HSE predicts that the O vacancy in a-ZrO2 (remark: this method missed its lab check; a learned potential made the glass; only 3 of 12 sites gave a value) has a SD of vertical charge transition level from E_VBM across defect sites (q: +2 → +1) of 0.10 eV. HSE gives Gd on the Hf site in a-HfSiO4 (remark: this method missed its lab check; a learned potential made the glass; only 3 of 6 sites gave a value) a SD of vertical charge transition level from E_VBM across defect sites (q: -1 → 0) of 0.09 eV.